Computed values

Task: estimate the r²SCAN+rVV10 with HSE06 band edges result for a Se monovacancy in ordered Mg0.25Hg0.75Se in #215 (optimal growth conditions for forming the defect) (remark: further charges may be stable).
Answer: formation energy with Fermi level at valence band top (charge +2) 0.01 eV and formation energy with Fermi level at valence band top (charge 0) 1.34 eV

Q: What does r²SCAN with HSE06 band edges give for Li replacing Ca in Ba2Ca(BO3)2 in #12 (optimal growth conditions for forming the defect) (remark: further charges may be stable)?
A: The formation energy with Fermi level at valence band top (charge 0) is 1.33 eV and the formation energy with Fermi level at valence band top (charge -1) is 2.67 eV.

Task: estimate the r²SCAN+rVV10 with HSE06 band edges result for La replacing Hg in alpha-mercury sulfide (optimal growth conditions for forming the defect).
Answer: formation energy with Fermi level at valence band top (charge +1) -0.10 eV and formation energy with Fermi level at valence band top (charge -1) 3.94 eV

Q: What does r²SCAN with HSE06 band edges give for Nd replacing Ca in Ba2CaF6 in #71 (optimal growth conditions for forming the defect) (remark: further charges may be stable)?
A: The formation energy with Fermi level at valence band top (charge +1) is -7.16 eV, the formation energy with Fermi level at valence band top (charge 0) is 0.52 eV and the formation energy with Fermi level at valence band top (charge -1) is 8.87 eV.

Task: estimate the r²SCAN with HSE06 band edges result for O replacing N in Sr2NbN3 in #15 (at (0.17, 0.34, 0.37), Wyckoff 8f, defect E_form minimized over allowed chemical potentials).
Answer: formation energy with Fermi level at valence band top (charge +1) -1.68 eV and formation energy with Fermi level at valence band top (charge -1) 3.93 eV

Q: What does r²SCAN+rVV10 with HSE06 band edges give for a Cd antisite on the In site in AgCd2InSe4 in #121 (optimal growth conditions for forming the defect)?
A: The formation energy with Fermi level at valence band top (charge +1) is 1.75 eV, the formation energy with Fermi level at valence band top (charge 0) is 1.13 eV and the formation energy with Fermi level at valence band top (charge -1) is 1.20 eV.

Task: estimate the r²SCAN with HSE06 band edges result for a Si monovacancy in LaSiP3 in #14 (optimal growth conditions for forming the defect) (remark: further charges may be stable).
Answer: formation energy with Fermi level at valence band top (charge +2) 1.50 eV, formation energy with Fermi level at valence band top (charge +1) 1.61 eV, formation energy with Fermi level at valence band top (charge 0) 1.14 eV, formation energy with Fermi level at valence band top (charge -1) 2.50 eV and formation energy with Fermi level at valence band top (charge -2) 3.70 eV

Task: estimate the r²SCAN with HSE06 band edges result for Se replacing P in Sr3P14 in #14 (crystallographic site 4e at (0.43, 0.55, 0.82), synthesis conditions most favoring the defect) (remark: further charges may be stable).
Answer: formation energy with Fermi level at valence band top (charge +1) 0.59 eV, formation energy with Fermi level at valence band top (charge 0) 2.16 eV and formation energy with Fermi level at valence band top (charge -1) 3.96 eV

Q: What does r²SCAN+rVV10 with HSE06 band edges give for Cl replacing S in antimony thiophosphate (SbPS4) in #2 (2i, frac. coords. 0.24 0.63 0.66, growth conditions minimizing the defect's E_form)?
A: The formation energy with Fermi level at valence band top (charge +1) is -0.56 eV, the formation energy with Fermi level at valence band top (charge 0) is 1.20 eV and the formation energy with Fermi level at valence band top (charge -1) is 2.31 eV.

Q: What does r²SCAN with HSE06 band edges give for a F monovacancy in lanthanum fluoride selenide (LaSeF) in #194 (optimal growth conditions for forming the defect)?
A: The formation energy with Fermi level at valence band top (charge +1) is -2.24 eV and the formation energy with Fermi level at valence band top (charge 0) is 0.28 eV.

Task: estimate the r²SCAN+rVV10 with HSE06 band edges result for Fe replacing Mg in ordered Mg0.5Zn0.5Se in #160 (optimal growth conditions for forming the defect).
Answer: formation energy with Fermi level at valence band top (charge +1) -0.80 eV, formation energy with Fermi level at valence band top (charge 0) 0.33 eV and formation energy with Fermi level at valence band top (charge -1) 3.20 eV

Task: estimate the r²SCAN with HSE06 band edges result for Tb replacing Ti in titanium dioxide(B) (4i, frac. coords. 0.1 0 0.21, growth conditions minimizing the defect's E_form).
Answer: formation energy with Fermi level at valence band top (charge +2) 1.32 eV and formation energy with Fermi level at valence band top (charge -1) 4.17 eV

Task: estimate the r²SCAN with HSE06 band edges result for a Zn antisite on the Cu site in Cu6Zn3As4S12 in #146 (9b site (0.04, 0.59, 0), under growth conditions most favorable to the defect) (remark: further charges may be stable).
Answer: formation energy with Fermi level at valence band top (charge +1) 0.11 eV, formation energy with Fermi level at valence band top (charge 0) 1.11 eV and formation energy with Fermi level at valence band top (charge -1) 2.07 eV

Q: What does r²SCAN with HSE06 band edges give for a Mg monovacancy in Li2MgBr4 in #65 (optimal growth conditions for forming the defect)?
A: The formation energy with Fermi level at valence band top (charge +3) is 2.23 eV, the formation energy with Fermi level at valence band top (charge +2) is 2.19 eV, the formation energy with Fermi level at valence band top (charge +1) is 2.83 eV, the formation energy with Fermi level at valence band top (charge -1) is 4.51 eV and the formation energy with Fermi level at valence band top (charge -2) is 6.62 eV.

Q: What does r²SCAN+rVV10 with HSE06 band edges give for a H interstitial defect in copper(I) tetrabromoaluminate (CuAlBr4) in #112 (optimal growth conditions for forming the defect)?
A: The formation energy with Fermi level at valence band top (charge +1) is 0.96 eV, the formation energy with Fermi level at valence band top (charge 0) is 2.00 eV and the formation energy with Fermi level at valence band top (charge -1) is 3.89 eV.

Q: What does r²SCAN with HSE06 band edges give for As replacing Ge in orthorhombic barium germanate (optimal growth conditions for forming the defect)?
A: The formation energy with Fermi level at valence band top (charge +1) is -2.41 eV and the formation energy with Fermi level at valence band top (charge -1) is 5.13 eV.